DFT results

| Compound | Space group | System | Method | Substitution energy [eV] |
|---|---|---|---|---|
| stishovite (SiO2) | P42/mnm | Pb substituting for Si, 1 in 16 | r²SCAN | 9.1 |